First-principles data

crystal  space group  method  remark  result
monoclinic CoNi$_5$Cu  Cm, monoclinic  r2SCAN meta-GGA  -  net magnetisation per formula unit 5.38 μ_B
tetragonal Mg$_2$Ru$_2$Ga  P4/mbm, tetragonal  r2SCAN meta-GGA  -  total spin moment 1.5 μB/formula unit
Ti8H9  Fm-3m  r2SCAN meta-GGA  -  magnetic moment 0.00 μB/formula unit
Ca5Bi2Se2  C2/m  r2SCAN+rVV10  -  total spin moment 0.00 μB per formula unit
trigonal KFeO$_6$Cl  P312, trigonal  PBE0  another spin order may be lower  total spin moment 2.00 μB/formula unit
orthorhombic Ga$_5$P$_3$Se$_2$S  Pmm2, orthorhombic  HSE06 hybrid DFT  -  magnetic moment 0.00 μB/formula unit
orthorhombic MnAu$_2$In  Pmmm, orthorhombic  DFT-LDA  -  total spin moment 0.00 μB per formula unit
IrCoIn2  P4/mmm  r2SCAN meta-GGA  another spin order may be lower  magnetic moment 0.89 μB per formula unit
Cs2Au2Sn  I4/mmm  r2SCAN meta-GGA  -  magnetic moment per formula unit 0.00 μB
monoclinic SbAsSe$_4$  P2$_1$/c, monoclinic  r2SCAN+rVV10  -  net magnetic moment 0.00 μB per formula unit
Ba12AgAu6  Im-3  r2SCAN meta-GGA  -  net magnetic moment 0.65 μB/formula unit
hexagonal BaSrCrRuO$_6$  P6$_3$mc, hexagonal  r2SCAN meta-GGA  -  magnetic moment 0.00 μB per formula unit
monoclinic Ti$_2$Co$_3$IrPt$_2$  C2/m, monoclinic  r2SCAN+SOC  doubtful; another spin order may be lower  magnetic moment 3.58 μB per formula unit
La3GdNi4  P3m1  r2SCAN meta-GGA  -  magnetic moment 0.00 μB/formula unit
monoclinic Ag$_2$FeIO$_6$  P2$_1$/c, monoclinic  r2SCAN meta-GGA  -  total spin moment per formula unit 0.00 μB
hexagonal chromium(III) chloride  P6$_3$/mcm, hexagonal  r2SCAN+U  -  total magnetic moment 0.00 μB/formula unit
rhombohedral BaSr$_2$(PO$_4$)$_2$  R3m, rhombohedral  HSE06 hybrid DFT  -  magnetic moment 0.00 μB/formula unit
orthorhombic Mn$_6$Fe$_5$Ge  Cmmm, orthorhombic  DFT (PBEsol)  another spin order may be lower  total magnetic moment 16.89 μB/formula unit
CrRh2Se4  C2/m  r2SCAN meta-GGA  -  net moment 0.00 μB/formula unit
monoclinic MnSnO$_4$  P2/c, monoclinic  r2SCAN meta-GGA  -  net moment per formula unit 0.00 μB
tetragonal Ho$_2$GaSb$_4$  P-4m2, tetragonal  r2SCAN+rVV10  4f moments left out  net magnetisation per formula unit 0.00 μ_B
monoclinic MoO$_3$·H$_2$O  Cm, monoclinic  r2SCAN+U+rVV10  -  total magnetic moment 0.00 μB per formula unit
triclinic Ga$_3$V(OH)$_{12}$  P1, triclinic  r2SCAN+rVV10  the magnetic order is undecided  total moment μ$_{tot}$ 2.00 μB per formula unit
Ba2Nb3O9  P4/mmm  r2SCAN meta-GGA  the magnetic order is undecided  total moment μ$_{tot}$ 0.48 μB per formula unit